Q: What does HSE06 with spin–orbit coupling give for Bi2MgCaBa in Cmc2_1?
A: The undoped Seebeck coefficient (c, 300 K) is 252 μV/K, the undoped Seebeck coefficient (c, 600 K) is 173 μV/K and the undoped Seebeck coefficient (c, 900 K) is 142 μV/K.

Q: What does DFT-r2SCAN give for Mo6W3V2Ta in Cmmm?
A: The permittivity at 633 nm (ε1) is -2.2 and the permittivity at 633 nm (ε2) is 27.

Task: estimate the DFT-r2SCAN result for InZr2HfC in P4/mmm.
Answer: calculated band gap 0.00 eV

Q: What does HSE06 with spin–orbit coupling give for WN2 in Fd-3m?
A: The undoped carriers of each sign (900 K) is 2.6e+16 per cm³.